Simulation summary

Within r2SCAN, Cu is found to have a conventional cell volume (4 atoms) of 45.88 Å³. Within PBEsol, SrCdS2O8 (P-3m1) is found to have a conventional cell volume of 172.8 Å³, a number of atoms in the cell of 12 and a volume per atom of 14.40 Å³. Sn₄CdSe₅ (I4/m) was studied in r2SCAN, where its conventional cell volume equals 532.4 Å³ and its number of formula units Z equals 2. Within PBEsol, Ga₂AlInO₆ (Cm) is found to have a conventional cell volume of 221.7 Å³ and a number of formula units Z of 2. InSeO₄H (P-1) was studied in HSE06, where its conventional cell volume equals 371.3 Å³ and its number of atoms in the cell equals 28. Within r2SCAN, Pd5Te (C2/m) is found to have a conventional cell volume (Z = 4) of 389.5 Å³. Within PBEsol, AlGaAs₂ (P3m1) is found to have a conventional cell volume of 91.26 Å³ and a number of formula units Z of 1. Cr₂F₅ (C2/c) was studied in PET-OMat-S (machine-learned potential), where its conventional cell volume (28 atoms) equals 383.7 Å³. GaIn₂Y₂N₅ (C2/m) was studied in PBEsol, where its conventional cell volume (20 atoms) equals 251.9 Å³. Within PBE, vacancy-ordered double perovskite Cs2MoCl6 (Fm-3m) is found to have a conventional cell volume of 1190 Å³ and a number of formula units Z of 4. PdNiCo₁₀Fe₂Mn₂ (I4/mmm) was studied in MACE-MPA-0 (machine-learned potential), where its conventional cell volume equals 371.2 Å³ and its number of atoms in the cell equals 32. Within r2SCAN+D3(BJ), PtHfSe₂Te₂ (Cm) is found to have a conventional cell volume of 311.3 Å³ and a number of atoms in the cell of 12. In₇Sc (Fm-3m) was studied in r2SCAN, where its conventional cell volume (32 atoms) equals 788.5 Å³ and its volume per atom equals 24.64 Å³. Sn₂Y₂Ba₂O (I4/mmm) was studied in OFR2, where its conventional cell volume (14 atoms) equals 413.6 Å³ and its volume per atom equals 29.54 Å³. CoVB₄ (R-3m) was studied in r2SCAN, where its conventional cell volume (hexagonal axes) equals 274.0 Å³ and its number of atoms in the cell equals 36. Within HSE06, Ga6P2As3Sb (Cm) is found to have a conventional cell volume (Z = 2) of 549.0 Å³ and a volume per atom of 22.88 Å³. LuY₂LaO₆ (Cm) was studied in PBE, where its conventional cell volume (Z = 2) equals 285.3 Å³ and its volume per atom equals 14.26 Å³. BiSnPt₂Ba (P2₁/m) was studied in r2SCAN+rVV10, where its conventional cell volume equals 249.0 Å³ and its number of formula units Z equals 2. EuCd2P2 (P-3m1) was studied in PBE+D3, where its conventional cell volume (5 atoms) equals 111.0 Å³. Within r2SCAN, Pt2NiRu3 (R3m) is found to have a conventional cell volume (hexagonal axes) of 293.3 Å³ and a number of formula units Z of 3. Ta₂Zr₃HfN₆ (C2) was studied in r2SCAN, where its conventional cell volume (24 atoms) equals 275.0 Å³. Bi₂Ba₅OSe (P4/mmm) was studied in SevenNet-0+D3(BJ) (machine-learned potential), where its conventional cell volume (9 atoms) equals 341.7 Å³. Within PBEsol, Nb₃Ta (Fm-3m) is found to have a conventional cell volume of 280.2 Å³ and a number of formula units Z of 4. Within vdW-DF3-opt1, Rh₆Zr₂B (Fm-3m) is found to have a conventional cell volume (36 atoms) of 511.9 Å³.